Crystal & Space group & Functional & Result \\
\hline
HgGeS & No. 59 & r²SCAN+rVV10 & volume of the unit cell 142.6 Å³; number of formula units Z 2 \\
KTa3O8 & Pmmn & DFT-PBEsol & cell volume (Z = 2) 373.0 Å³; volume per atom 15.54 Å³ \\
Ba$_{2}$BiTaO$_{6}$ (barium bismuth tantalum oxide) & No. 38 & DFT-PBEsol & cell volume V 333.6 Å³; number of atoms in the cell 20 \\
Mg$_{2}$CdTeSe$_{2}$ & No. 4 & r²SCAN+D3(BJ)-ATM & volume of the conventional unit cell (Z = 2) 347.5 Å³ \\